Bi2Se3O10 [C2/c, monoclinic] / DFT-HSE06 / calculated smallest valence-to-conduction band separation at the same k-point 5.10 eV
lanthanum silver selenide LaAgSe2 [P21/c, monoclinic] / r2SCAN and r2SCAN+rVV10 / static relative permittivity 19